Calculations on PbIn2CrF8 in P-1, No. 2 with r2SCAN+U yield an average partial charge on lead by Bader partitioning of 1.63 e, an average partial charge on indium by Bader partitioning of 1.55 e, an average partial charge on chromium by Bader partitioning of 1.57 e and an average partial charge on fluorine by Bader partitioning of -0.79 e. Calculations on Sr2AgZn4In3 in P-4m2, No. 115 with r2SCAN yield an average partial charge on strontium by Bader partitioning of 1.39 e, an average partial charge on silver by Bader partitioning of -0.52 e, an average partial charge on zinc by Bader partitioning of -0.27 e and an average partial charge on indium by Bader partitioning of -0.39 e. With r2SCAN, we obtain for BaTeO3 in Pnma an average partial charge on barium by Bader partitioning of 1.66 e, an average partial charge on tellurium by Bader partitioning of 2.23 e and an average partial charge on oxygen by Bader partitioning of -1.30 e. With r2SCAN, we obtain for Sr3Ce2PuN6 in C2/m, No. 12 an average partial charge on strontium by Bader partitioning of 1.43 e, an average partial charge on cerium by Bader partitioning of 1.98 e, an average partial charge on plutonium by Bader partitioning of 2.02 e and an average partial charge on nitrogen by Bader partitioning of -1.71 e. Calculations on C10H2I2O2S2 in P21/c with r2SCAN+rVV10 yield an average partial charge on carbon by Bader partitioning of 0.08 e, an average partial charge on hydrogen by Bader partitioning of 0.17 e, an average partial charge on oxygen by Bader partitioning of -1.17 e, an average partial charge on sulfur by Bader partitioning of 0.38 e and an average partial charge on iodine by Bader partitioning of 0.24 e. Calculations on La3Ir2Cu2Ge4 in Immm, No. 71 with r2SCAN yield an average partial charge on lanthanum by Bader partitioning of 1.53 e, an average partial charge on iridium by Bader partitioning of -0.91 e, an average partial charge on copper by Bader partitioning of -0.49 e and an average partial charge on germanium by Bader partitioning of -0.45 e. Calculations on Pt6CuZn3 in P21/m, No. 11 with r2SCAN yield an average partial charge on platinum by Bader partitioning of -0.42 e, an average partial charge on copper by Bader partitioning of 0.38 e and an average partial charge on zinc by Bader partitioning of 0.71 e. With r2SCAN+rVV10, we obtain for Sr2CaP2 in Cmc21, No. 36 an average partial charge on strontium by Bader partitioning of 1.42 e, an average partial charge on calcium by Bader partitioning of 1.34 e and an average partial charge on phosphorus by Bader partitioning of -2.09 e. Calculations on IrAsSe in P213, No. 198 with r2SCAN yield an average partial charge on iridium by Bader partitioning of -0.03 e, an average partial charge on arsenic by Bader partitioning of 0.28 e and an average partial charge on selenium by Bader partitioning of -0.24 e. With r2SCAN, we obtain for MgIn12Ga6 in R-3, No. 148 an average partial charge on magnesium by Bader partitioning of 1.41 e, an average partial charge on indium by Bader partitioning of -0.03 e and an average partial charge on gallium by Bader partitioning of -0.18 e. With r2SCAN, we obtain for Y2ScRhGa3Si2 in Amm2 an average partial charge on yttrium by Bader partitioning of 1.59 e, an average partial charge on scandium by Bader partitioning of 1.53 e, an average partial charge on rhodium by Bader partitioning of -1.35 e, an average partial charge on gallium by Bader partitioning of -0.11 e and an average partial charge on silicon by Bader partitioning of -1.51 e. Calculations on SrCa2Rh6P6 in Immm with r2SCAN yield an average partial charge on strontium by Bader partitioning of 1.41 e, an average partial charge on calcium by Bader partitioning of 1.43 e, an average partial charge on rhodium by Bader partitioning of -0.26 e and an average partial charge on phosphorus by Bader partitioning of -0.45 e. With r2SCAN, we obtain for SbP2O6 in Cmcm, No. 63 an average partial charge on antimony by Bader partitioning of 1.55 e, an average partial charge on phosphorus by Bader partitioning of 3.88 e and an average partial charge on oxygen by Bader partitioning of -1.55 e. Calculations on K3Tm3NpS8 in R-3m, No. 166 with r2SCAN+rVV10 yield an average partial charge on potassium by Bader partitioning of 0.82 e, an average partial charge on thulium by Bader partitioning of 1.98 e, an average partial charge on neptunium by Bader partitioning of 2.03 e and an average partial charge on sulfur by Bader partitioning of -1.30 e. Calculations on Na2CaHgSb2 in Pmc21 with r2SCAN+rVV10 yield an average partial charge on sodium by Bader partitioning of 0.81 e, an average partial charge on calcium by Bader partitioning of 1.42 e, an average partial charge on mercury by Bader partitioning of -0.41 e and an average partial charge on antimony by Bader partitioning of -1.31 e. With r2SCAN, we obtain for V2W3Mo4 in P-3m1, No. 164 an average partial charge on vanadium by Bader partitioning of 0.83 e, an average partial charge on tungsten by Bader partitioning of -0.33 e and an average partial charge on molybdenum by Bader partitioning of -0.17 e. Calculations on TaMnAl2 in P4mm, No. 99 with r2SCAN yield an average partial charge on tantalum by Bader partitioning of 0.21 e, an average partial charge on manganese by Bader partitioning of -1.22 e and an average partial charge on aluminum by Bader partitioning of 0.50 e. Calculations on CrMnIr2 in P4/mmm, No. 123 with r2SCAN yield an average partial charge on chromium by Bader partitioning of 0.98 e, an average partial charge on manganese by Bader partitioning of 0.80 e and an average partial charge on iridium by Bader partitioning of -0.89 e. With r2SCAN, we obtain for Mg5ZrPd6 in Immm, No. 71 an average partial charge on magnesium by Bader partitioning of 1.58 e, an average partial charge on zirconium by Bader partitioning of 1.66 e and an average partial charge on palladium by Bader partitioning of -1.59 e. Calculations on Ti3C2N in Immm, No. 71 with r2SCAN yield an average partial charge on titanium by Bader partitioning of 1.83 e, an average partial charge on carbon by Bader partitioning of -1.87 e and an average partial charge on nitrogen by Bader partitioning of -1.75 e. With r2SCAN, we obtain for langasite-type Sr3Ga3TaSi2O14 an average partial charge on strontium by Bader partitioning of 1.68 e, an average partial charge on gallium by Bader partitioning of 1.98 e, an average partial charge on tantalum by Bader partitioning of 3.05 e, an average partial charge on silicon by Bader partitioning of 3.30 e and an average partial charge on oxygen by Bader partitioning of -1.47 e. Calculations on La2MnPt4Ge3 in P-4m2, No. 115 with r2SCAN yield an average partial charge on lanthanum by Bader partitioning of 1.65 e, an average partial charge on manganese by Bader partitioning of 0.79 e, an average partial charge on platinum by Bader partitioning of -1.19 e and an average partial charge on germanium by Bader partitioning of 0.22 e. Calculations on VP2O7 in P-1 with r2SCAN+U yield an average partial charge on vanadium by Bader partitioning of 2.37 e, an average partial charge on phosphorus by Bader partitioning of 3.91 e and an average partial charge on oxygen by Bader partitioning of -1.45 e. With r2SCAN+U, we obtain for pyrochlore Lu2V2O7 an average partial charge on lutetium by Bader partitioning of 2.24 e, an average partial charge on vanadium by Bader partitioning of 2.26 e and an average partial charge on oxygen by Bader partitioning of -1.29 e. With r2SCAN+rVV10, we obtain for FrAuUSe3 in Cmcm, No. 63 an average partial charge on francium by Bader partitioning of 0.81 e, an average partial charge on gold by Bader partitioning of -0.17 e, an average partial charge on uranium by Bader partitioning of 1.95 e and an average partial charge on selenium by Bader partitioning of -0.86 e. Calculations on La2CuGe3 in Pmm2, No. 25 with r2SCAN yield an average partial charge on lanthanum by Bader partitioning of 1.47 e, an average partial charge on copper by Bader partitioning of -0.47 e and an average partial charge on germanium by Bader partitioning of -0.82 e. With r2SCAN+rVV10, we obtain for Bi2InS4Cl in C2/m, No. 12 an average partial charge on bismuth by Bader partitioning of 1.44 e, an average partial charge on indium by Bader partitioning of 1.44 e, an average partial charge on sulfur by Bader partitioning of -0.90 e and an average partial charge on chlorine by Bader partitioning of -0.70 e. Calculations on SrCa3Ti4O12 in Pm, No. 6 with r2SCAN yield an average partial charge on strontium by Bader partitioning of 1.61 e, an average partial charge on calcium by Bader partitioning of 1.61 e, an average partial charge on titanium by Bader partitioning of 2.34 e and an average partial charge on oxygen by Bader partitioning of -1.32 e. Calculations on LaMg9Zn3 in C2/m with r2SCAN yield an average partial charge on lanthanum by Bader partitioning of 1.02 e, an average partial charge on magnesium by Bader partitioning of 1.03 e and an average partial charge on zinc by Bader partitioning of -3.23 e. With r2SCAN, we obtain for MgZrPtZn in F-43m, No. 216 an average partial charge on magnesium by Bader partitioning of 1.59 e, an average partial charge on zirconium by Bader partitioning of 1.55 e, an average partial charge on platinum by Bader partitioning of -2.47 e and an average partial charge on zinc by Bader partitioning of -0.68 e. With r2SCAN, we obtain for MnCoGa2 in I4/mmm an average partial charge on manganese by Bader partitioning of 0.46 e, an average partial charge on cobalt by Bader partitioning of -0.25 e and an average partial charge on gallium by Bader partitioning of -0.11 e. Calculations on Cs4In3PuBr12 in Im-3m, No. 229 with r2SCAN+U yield an average partial charge on cesium by Bader partitioning of 0.89 e, an average partial charge on indium by Bader partitioning of 0.99 e, an average partial charge on plutonium by Bader partitioning of 1.87 e and an average partial charge on bromine by Bader partitioning of -0.70 e.